{"formula": "GaB3N4", "sg": "Imm2", "xc": "GFN1-xTB (tight binding)", "remark": "doubtful: it relaxed to a cell whose proportions differ from the given one's by over 8%", "conventional cell volume [Å³]": 187.7, "number of atoms in the cell": 16}
{"formula": "Cu2ZnSnS4", "sg": "Pmn21", "xc": "HSE", "conventional cell volume [Å³]": 323.0, "number of atoms in the cell": 16}
{"formula": "Mg2Ti2Se5", "sg": "C2/m", "xc": "r²SCAN+rVV10", "conventional cell volume [Å³]": 1488, "number of formula units Z": 8, "volume per atom [Å³]": 20.67}
{"formula": "Hf4IrNi2Zn", "sg": "R-3m", "xc": "MACE-MPA-0 (machine-learned potential)", "conventional cell volume (hexagonal axes, Z = 3) [Å³]": 415.8}
{"formula": "ordered Hf0.5Zr0.5Mo", "sg": "P4/mmm", "xc": "HISS+SOC", "conventional cell volume [Å³]": 73.02, "number of atoms in the cell": 4}
{"formula": "MgAuN", "sg": "F-43m", "xc": "GGA-PBE", "conventional cell volume [Å³]": 174.3, "number of atoms in the cell": 12, "volume per atom [Å³]": 14.52}
{"formula": "VNi2Ru", "sg": "P4/mmm", "xc": "r²SCAN", "conventional cell volume (Z = 1) [Å³]": 47.08, "volume per atom [Å³]": 11.77}
{"formula": "Zn2Ta2O7", "sg": "Fd-3m", "xc": "r²SCAN", "conventional cell volume (Z = 8) [Å³]": 1052, "volume per atom [Å³]": 11.95}
{"formula": "AgIn2SnBi", "sg": "P3m1", "xc": "MACE-MPA-0 (machine-learned potential)", "conventional cell volume [Å³]": 143.4, "number of atoms in the cell": 5, "volume per atom [Å³]": 28.68}
{"formula": "NaFeO2 (sodium ferrite)", "sg": "C2/c", "xc": "r²SCAN+U", "conventional cell volume [Å³]": 166.7, "number of atoms in the cell": 16}
{"formula": "InGa2As3", "sg": "Imm2", "xc": "GGA-PBE", "conventional cell volume (12 atoms) [Å³]": 308.4}
{"formula": "CoGeS4", "sg": "P1", "xc": "r²SCAN+rVV10", "conventional cell volume [Å³]": 1223, "number of atoms in the cell": 66, "volume per atom [Å³]": 18.53}
{"formula": "BaGaGeH", "sg": "P3m1", "xc": "GGA-PBEsol", "conventional cell volume [Å³]": 81.72, "number of atoms in the cell": 4, "volume per atom [Å³]": 20.43}
{"formula": "Zr3Co3Sb3H2", "sg": "P-62m", "xc": "r²SCAN", "conventional cell volume (Z = 1) [Å³]": 162.7, "volume per atom [Å³]": 14.79}
{"formula": "Mg3Hg4Se7", "sg": "R3m", "xc": "GGA-PBEsol", "conventional cell volume (hexagonal axes) [Å³]": 1164, "number of formula units Z": 3}
{"formula": "MgMn2S4", "sg": "Imma", "xc": "r²SCAN", "conventional cell volume [Å³]": 528.9, "number of atoms in the cell": 28}
{"formula": "Rh2CdTe", "sg": "Fm-3m", "xc": "r²SCAN", "conventional cell volume (Z = 4) [Å³]": 272.2}
{"formula": "Co2MnS4", "sg": "Fd-3m", "xc": "r²SCAN", "conventional cell volume (56 atoms) [Å³]": 896.0}
{"formula": "MgNi4PbSi2", "sg": "P-6m2", "xc": "GGA-PBEsol", "conventional cell volume (8 atoms) [Å³]": 108.7, "volume per atom [Å³]": 13.59}
{"formula": "NaHgSc2Te4", "sg": "P4/mmm", "xc": "GGA-PBEsol", "conventional cell volume (Z = 1) [Å³]": 212.5}
{"formula": "hexagonal close-packed tantalum", "xc": "r²SCAN", "conventional cell volume (2 atoms) [Å³]": 37.09}
{"formula": "ordered MgS0.25Se0.5Te0.25", "sg": "I-42m", "xc": "r²SCAN", "conventional cell volume [Å³]": 430.2, "number of atoms in the cell": 16}
{"formula": "AgBiO2", "sg": "C2/m", "xc": "r²SCAN", "conventional cell volume [Å³]": 295.5, "number of formula units Z": 4, "volume per atom [Å³]": 18.47}
{"formula": "Ta3C2", "sg": "R-3m", "xc": "r²SCAN", "conventional cell volume (hexagonal axes) [Å³]": 190.7, "number of atoms in the cell": 15}